HSE06 run on Li2UBr6 (C2/m) finished: magnitude of the largest U magnetic moment within atomic spheres = 1.93 Bohr magnetons
r²SCAN run on Tb2PdAg (P4/mmm) finished: compression modulus = 84 GPa
r²SCAN run on V6WMo2 (Fmmm) finished: unscreened Drude ħω_p = 6.92 eV, minimum principal-axis bare plasma energy ħω_p,min = 6.35 eV, first (lowest) plasmon energy = 10.92 eV, localized surface plasmon resonance quality factor −ε1/ε2 at 633 nm = 0.04, solar absorptivity of the opaque material = 35 %, fraction of daylight transmitted by a 10-nm-thick film = 17 %
r2SCAN+rVV10 run on amorphous 58.9SiO2–22.1TiO2–13.7CaO–5.3B2O3 (mol%) (remark: a learned potential made the glass; this method failed its lab check; its conductivities tend to be low) finished: 100 K thermal conductivity by the Allen-Feldman (AF) method = 0.418 W/(m·K), 150 K thermal conductivity by the Allen-Feldman (AF) method = 0.568 W/(m·K), 200 K thermal conductivity by the Allen-Feldman (AF) method = 0.670 W/(m·K), 250 K thermal conductivity by the Allen-Feldman (AF) method = 0.744 W/(m·K), 400 K thermal conductivity by the Allen-Feldman (AF) method = 0.874 W/(m·K), 500 K thermal conductivity by the Allen-Feldman (AF) method = 0.921 W/(m·K)